Computed values

| formula | symmetry | functional | remark | result |
|---|---|---|---|---|
| YBi2O4I | P4/mmm | r2SCAN+rVV10 | - | cell volume V (Z = 1) 145.4 Å³; volume per atom 18.17 Å³ |
| HfZrCoCu | Amm2, orthorhombic | r2SCAN | - | cell volume V 133.4 Å³; number of atoms in the cell 8; volume per atom 16.68 Å³ |
| zinc-blende silver(I) chloride | - | r2SCAN+D3(BJ) | - | cell volume V (Z = 4) 210.1 Å³ |
| ZrSn2S2Se4 | C2/m, monoclinic | SevenNet-l3i5+D3(BJ) (machine-learned potential) | - | cell volume V 438.3 Å³; number of atoms in the cell 18 |
| LuCo | Cmcm, orthorhombic | MACE-MPA-0 (machine-learned potential) | - | cell volume V 150.6 Å³; number of atoms in the cell 8; volume per atom 18.82 Å³ |
| Cu2TlGaS4 | I-4 | PBEsol | - | cell volume V 319.2 Å³; number of formula units Z 2 |
| Sr9Cd4Bi9 | Pbam, orthorhombic | r2SCAN | - | cell volume V (Z = 2) 1548 Å³ |
| Ga3S4 | P1 | r2SCAN+rVV10 | - | cell volume V 1220 Å³; number of atoms in the cell 56; volume per atom 21.79 Å³ |
| CaZrNi2Sb2 | R3m | PBEsol | - | cell volume V (hexagonal axes, Z = 3) 355.3 Å³; volume per atom 19.74 Å³ |
| Nb12SnGe3 | Fm-3 | r2SCAN | - | cell volume V 1117 Å³; number of formula units Z 4; volume per atom 17.46 Å³ |
| Zn3AlGaO6 | R3m | SevenNet-l3i5+D3(BJ) (machine-learned potential) | - | cell volume V (hexagonal axes) 362.9 Å³; number of formula units Z 3; volume per atom 11.00 Å³ |
| Y3GaTe6 | Cmc21 | r2SCAN | - | cell volume V (40 atoms) 1309 Å³ |
| Ga2AlP3 | P3m1, trigonal | LDA | - | cell volume V 236.9 Å³; number of atoms in the cell 12; volume per atom 19.74 Å³ |
| Ba2CaRuO6 | I4/m | SevenNet-l3i5 (machine-learned potential) | not the ground state | cell volume V (Z = 2) 301.8 Å³ |
| NaBaCaGaS4 | I-4, tetragonal | r2SCAN | - | cell volume V 408.8 Å³; number of atoms in the cell 16 |
| Y4CO2Se2 | R-3m, rhombohedral | r2SCAN | - | cell volume V (hexagonal axes, Z = 3) 503.0 Å³ |
| Cu2CdSiSe3S | Cm, monoclinic | r2SCAN | - | cell volume V (16 atoms) 343.5 Å³; volume per atom 21.47 Å³ |
| barium hexafluorostannate | R-3, rhombohedral | PBE | - | cell volume V (hexagonal axes) 381.0 Å³; number of formula units Z 3 |
| cubic Laves phase HfV2 | - | r2SCANh | - | cell volume V 413.3 Å³; number of formula units Z 8 |
| Ni2ZrRuCl12 | P312 | r2SCAN+U+rVV10 | - | cell volume V (Z = 1) 372.0 Å³ |
| CaGaBSnO6 | R3, rhombohedral | WC | doubtful: this method may have relaxed the cell to another structure than the given one | cell volume V (hexagonal axes) 364.1 Å³; number of atoms in the cell 30; volume per atom 12.14 Å³ |
| Ba3CaMoO7 | P2/m, monoclinic | r2SCAN | - | cell volume V 768.5 Å³; number of atoms in the cell 48; volume per atom 16.01 Å³ |
| TiPtPd2 | P4/mmm | MACE-MPA-0 (machine-learned potential) | - | cell volume V 60.86 Å³; number of formula units Z 1; volume per atom 15.22 Å³ |
| HfSc2Ru3 | P4/mmm, tetragonal | PBEsol | - | cell volume V 96.54 Å³; number of formula units Z 1 |